Calculated properties

* tetragonal PdPtSc₂ (P4/mmm): optB88-vdW unit-cell volume (Z = 1) 71.83 Å³, volume per atom 17.96 Å³
* orthorhombic MoWV₂S₈ (Imm2): DFT (LDA) (remark: doubtful) unit-cell volume (24 atoms) 391.1 Å³, volume per atom 16.30 Å³